DFT results

* monoclinic Ag1 Cu1 Se1 (No. 12): hybrid DFT (HSE06) calculated E<sub>g</sub> 0.00 eV
* MgSiN<sub>2</sub> (120) covered by Cu<sub>3</sub>Al (001): r2SCAN+rVV10 (remark: this method failed a lab check: work of separation) work of interfacial separation 2.41 J/m2
* skippenite (Bi<sub>2</sub>TeSe<sub>2</sub>): r2SCAN+rVV10 shifted to the HSE06 gap calculated optical absorption onset relative to E<sub>g</sub> 0.16 eV, photon energy hν at the 10 per micron onset of direct absorption 1.75 eV, direct absorption coefficient at 589 nm 50 per μm, maximum theoretical PV efficiency for a 0.5-micrometer-thick absorber (direct absorption only) 28.6 %
* monoclinic S4 Ti1 Zr1 (No. 10), +3% biaxial strain parallel to (100): HSE06+D3 calculated E<sub>g</sub> 1.26 eV
* Mn5O9F (P1): r2SCAN+U+rVV10 formation enthalpy -1.83 eV/atom
* BeCd2ZnS4 (R3m): hybrid DFT (HSE06) calculated E<sub>g</sub>^dir 2.604 eV
* trigonal Ba2 H8 K1 Rh1 (No. 164): DFT (r2SCAN) volume per atom 15.0 Å^3/atom
* orthorhombic Bi4 Ti3 Y1 (No. 69): DFT (r2SCAN) calculated E<sub>g</sub> 0.00 eV